{"formula": "C6FeN6Si2", "sg": "P-3m1", "xc": "HSE06+BSE", "energy of the lowest optically active exciton [eV]": 3.535, "RI at 589 nm (incl. excitons)": 2.201}